Computed values

GGA-PBE run on SrCaBrCl3 (#160) finished: conventional cell volume (hexagonal axes) = 518.2 Å³, number of formula units Z = 3
PET-MAD-S 1.6+D3(BJ) (machine-learned potential) run on 2H-GaSb finished: unit-cell volume (4 atoms) = 113.7 Å³
GGA-PBEsol run on AuBiS2 (#166) finished: unit-cell volume (hexagonal axes, 12 atoms) = 337.3 Å³, volume per atom = 28.11 Å³
rVV10 run on Zr2HfS2Se4 (#156) finished: volume of the conventional unit cell (9 atoms) = 224.3 Å³, volume per atom = 24.92 Å³
r2SCAN meta-GGA run on Sr2RuZnO6 (#12) finished: conventional cell volume (Z = 2) = 245.8 Å³
vdW-DF-C09 run on Pd8Sn (I4/mmm) finished: conventional cell volume = 271.5 Å³, number of atoms in the cell = 18
PET-MAD-S 1.6 (machine-learned potential) run on TiMoGe4 (#22) finished: unit-cell volume = 365.4 Å³, number of formula units Z = 4
PET-OMat-S+D3(BJ) (machine-learned potential) run on HfZrS3Se (Cm) finished: unit-cell volume = 269.4 Å³, number of formula units Z = 2
PET-MAD-S 1.6 (machine-learned potential) run on Hg6ZnCd5Se4Te8 (#42) finished: volume of the conventional unit cell = 3129 Å³, number of formula units Z = 4
DFT-LDA run on C12H8Br2CuN4 (#2) (remark: doubtful) finished: unit-cell volume = 284.9 Å³, number of formula units Z = 1, volume per atom = 10.55 Å³
PET-OMAD-S (machine-learned potential) run on Cu2Al (Pnma) finished: conventional cell volume (Z = 4) = 147.7 Å³
DFT-LDA run on AgInTe2 (Pmc21) finished: unit cell volume = 261.1 Å³, number of formula units Z = 2, volume per atom = 32.64 Å³
MACE-MPA-0 (machine-learned potential) run on HfS2 (#137) finished: unit cell volume = 123.5 Å³, number of formula units Z = 2
r2SCAN meta-GGA run on Ba3Cu4Sb4 (#71) finished: cell volume = 565.8 Å³, number of formula units Z = 2, volume per atom = 25.72 Å³
r2SCAN meta-GGA run on NiPdCu2 (#123) finished: volume of the conventional unit cell (Z = 1) = 48.76 Å³
r2SCAN meta-GGA run on Sc6Sb3TeSe2 (#12) finished: volume of the unit cell = 570.0 Å³, number of formula units Z = 2, volume per atom = 23.75 Å³
HSEsol+SOC run on NiSi (#129) finished: cell volume V (Z = 2) = 44.34 Å³, volume per atom = 11.09 Å³
optB88-vdW run on α-Bi2Se3 finished: volume of the conventional unit cell (hexagonal axes, 15 atoms) = 442.9 Å³
PET-OMAD-S (machine-learned potential) run on Ca2Pt2Zn (Immm) finished: unit cell volume = 203.9 Å³, number of atoms in the cell = 10
GGA-PBEsol run on Na4IrO4 (#87) finished: cell volume V = 236.9 Å³, number of formula units Z = 2
GGA-PBEsol run on LaLuAl2O6 (#225) finished: cell volume V = 411.0 Å³, number of formula units Z = 4, volume per atom = 10.27 Å³
HSEsol run on NiPtBr6 (R-3) (remark: not the ground state) finished: cell volume (hexagonal axes, Z = 3) = 571.6 Å³, volume per atom = 23.81 Å³
SevenNet-l3i5 (machine-learned potential) run on simple cubic Sn finished: unit-cell volume (1 atom) = 29.53 Å³, volume per atom = 29.53 Å³
GGA-PBEsol run on TaNbAsN (Pmm2) finished: unit cell volume (8 atoms) = 110.9 Å³, volume per atom = 13.87 Å³
r2SCAN+rVV10 run on Ca4YO(BO3)3 (#8) finished: unit cell volume = 440.3 Å³, number of atoms in the cell = 36
GGA-PBEsol run on BaSrPdSi (#160) finished: unit cell volume (hexagonal axes, 12 atoms) = 408.5 Å³
r2SCAN meta-GGA run on CrPt6Ga (P4/mmm) finished: unit cell volume = 119.4 Å³, number of formula units Z = 1, volume per atom = 14.92 Å³
PET-OMAD-S (machine-learned potential) run on Pb2SeS (#123) finished: unit cell volume = 108.4 Å³, number of formula units Z = 1, volume per atom = 27.11 Å³
rev-vdW-DF2 run on NbWS3Se (R3m) finished: unit-cell volume (hexagonal axes) = 342.8 Å³, number of formula units Z = 3, volume per atom = 19.04 Å³
GGA-PBE run on Ru2IrCuAl4 (#47) finished: conventional cell volume (Z = 1) = 108.3 Å³
r2SCAN meta-GGA run on Co2CrGa (Fm-3m) finished: cell volume V (Z = 4) = 182.6 Å³
HSE06 hybrid DFT run on Li3BiTe4 (#65) finished: cell volume = 416.6 Å³, number of formula units Z = 2